Calculated properties

Formula  Space group  Functional  Remark  Direction-averaged hole mass m$_{h}$ (harmonic mean) [m0]
tetragonal AuTaF$_{6}$  P4$_{2}$/mcm, tetragonal  r2SCAN  doubtful  2.427